Calculated properties

r²SCAN predicts that tetragonal VNiRu2 (P4/mmm) has a volume of the conventional unit cell of 50.28 Å³, a number of formula units Z of 1 and a volume per atom of 12.57 Å³. r²SCAN gives orthorhombic RuIr5Ga6 (Immm) a volume of the conventional unit cell of 329.5 Å³ and a number of formula units Z of 2.